WSbO5 in No. 9 | r²SCAN+rVV10 | conventional cell volume 697.8 Å³ | number of formula units Z 8
Cd6Hg2S3Se5 in No. 160 | PET-OMAD-S (machine-learned potential) | unit cell volume (hexagonal axes) 1031 Å³ | number of formula units Z 3 | volume per atom 21.47 Å³
W3MoSe8 in Pmm2 | CHGNet 0.3.0+D3(BJ) (machine-learned potential) | conventional cell volume (12 atoms) 239.6 Å³
Hf3SiC in No. 63 | PBEsol | volume of the unit cell (20 atoms) 321.7 Å³
nickel bromide (NiBr2) in No. 136 | LDA (remark: doubtful: a missing or small moment may come from starting with too little spin, or none) | conventional cell volume (Z = 2) 122.4 Å³
C14H8Cl2FeN5S2 in P-1 | r²SCAN+rVV10 | unit-cell volume 817.3 Å³ | number of atoms in the cell 64
Ba3Gd2P4S16 in No. 60 | rVV10 | cell volume (100 atoms) 2535 Å³
Sr3La(CN2)2F5 in No. 8 | HSE06 | unit cell volume (Z = 2) 434.1 Å³
BaCaCdAs2 in Cmc21 | MACE-MPA-0 (machine-learned potential) | unit cell volume (Z = 4) 579.0 Å³ | volume per atom 28.95 Å³
VCoB in P-62m | PBE | conventional cell volume 85.68 Å³ | number of atoms in the cell 9
tin diselenide (SnSe2) in No. 166 | rev-vdW-DF2 | volume of the unit cell (hexagonal axes) 472.4 Å³ | number of formula units Z 6
galena (lead sulfide) in No. 225 | rev-vdW-DF2 | volume of the conventional unit cell (8 atoms) 212.0 Å³
TlZrF5 in P21/c | r2SCAN | volume of the conventional unit cell (28 atoms) 419.7 Å³
Ba5Ga5Cd in No. 187 | PBEsol | cell volume 335.2 Å³ | number of formula units Z 1 | volume per atom 30.47 Å³
Pb3P2O8 in No. 5 | PBE | volume of the conventional unit cell 397.3 Å³ | number of formula units Z 2
zinc-blende AlP in F-43m | HSE06 | volume of the conventional unit cell (8 atoms) 164.5 Å³
CaSiF6 in Fm-3m | r2SCAN | cell volume (32 atoms) 486.7 Å³
CuAgGeS2Te in No. 8 | N12 | unit-cell volume 270.2 Å³ | number of atoms in the cell 12
Mg2TiZn6 in No. 191 | r2SCAN | cell volume (Z = 1) 141.6 Å³
Co3Al2Si3O12 in No. 230 | RPBE | cell volume V (Z = 8) 1590 Å³
YCo4B4 in P42/nmc | r2SCAN | volume of the conventional unit cell (18 atoms) 172.8 Å³
Li2SrGeS4 in No. 121 | HSE06 | cell volume V 336.2 Å³ | number of atoms in the cell 16
La2Cu4AlSi3 in No. 115 | r2SCAN | unit cell volume 173.1 Å³ | number of atoms in the cell 10 | volume per atom 17.31 Å³
Zr2Pt2GaSb in No. 122 | HSE06 | cell volume V (24 atoms) 493.1 Å³
NaScTiO4 in Pnma | r²SCAN+rVV10 | conventional cell volume 308.3 Å³ | number of formula units Z 4 | volume per atom 11.01 Å³
Mn2GeAs3 in No. 44 | r2SCAN | conventional cell volume (Z = 2) 280.0 Å³
Ni4Ge3Si3 in No. 187 | PBE | volume of the unit cell (10 atoms) 141.3 Å³ | volume per atom 14.13 Å³
La4AlSiNO8 in P21/c | r2SCAN | unit cell volume 939.4 Å³ | number of formula units Z 4
Ca3VN3 in No. 63 | r2SCAN | unit cell volume (Z = 4) 443.0 Å³ | volume per atom 15.82 Å³
Si3GeO8 in No. 12 | LDA | unit cell volume 194.2 Å³ | number of formula units Z 2
FeIrO4 in No. 13 | r²SCAN+U | volume of the conventional unit cell (Z = 2) 125.4 Å³
TiSnPtSe6 in No. 149 | r²SCAN+rVV10 | volume of the conventional unit cell (Z = 1) 218.0 Å³ | volume per atom 24.23 Å³